DFT results

ordered Ta0.5Nb0.5W (F-43m)
functional: PBE
volume of the unit cell: 270.1 Å³
number of atoms in the cell: 16

TaNb2Au6In3 (Cmmm)
functional: HISS
volume of the unit cell: 438.3 Å³
number of atoms in the cell: 24
volume per atom: 18.26 Å³

Cu2GaS3 (Cc)
functional: r²SCAN
volume of the unit cell (Z = 4): 437.3 Å³

Mg2La2Au2Si3Ge (C2)
functional: vdW-DF2
volume of the unit cell: 445.9 Å³
number of formula units Z: 2
volume per atom: 22.30 Å³

ZnLuAlTe4 (I-4)
functional: PBEsol
volume of the unit cell (Z = 2): 465.7 Å³

La2Pd2I (C2/m)
functional: r²SCAN
volume of the unit cell (10 atoms): 295.7 Å³
volume per atom: 29.57 Å³

LiCo2P2 (I4/mmm)
functional: vdW-DF3-opt2
volume of the unit cell (Z = 2): 123.5 Å³

Ca2SiTe4 (I-42m)
functional: r²SCAN
volume of the unit cell: 589.9 Å³
number of atoms in the cell: 14

Ca3AsBiO7 (I4mm)
functional: PBE+D3(BJ)
volume of the unit cell: 348.3 Å³
number of formula units Z: 2

ordered TlSe0.75S0.25 (Fmm2)
functional: PET-OMat-S (machine-learned potential)
volume of the unit cell (32 atoms): 952.7 Å³

Hf5TaC6 (C2/m)
functional: PET-OMAD-S (machine-learned potential)
volume of the unit cell (24 atoms): 287.3 Å³
volume per atom: 11.97 Å³

Fr2SbIBr4 (I4mm)
functional: PET-MAD-S 1.6 (machine-learned potential)
volume of the unit cell (Z = 2): 694.7 Å³

NaMnGe (P4/nmm)
functional: r²SCAN
volume of the unit cell (Z = 2): 130.8 Å³

AgAl2O3I (Cm)
functional: optB88-vdW
volume of the unit cell: 227.5 Å³
number of atoms in the cell: 14

Ca3Sc2O7 (I4/mmm)
functional: MACE-MPA-0 (machine-learned potential)
volume of the unit cell: 332.9 Å³
number of formula units Z: 2

NiCu3 (P-6m2)
functional: r²SCAN
volume of the unit cell: 44.57 Å³
number of formula units Z: 1
volume per atom: 11.14 Å³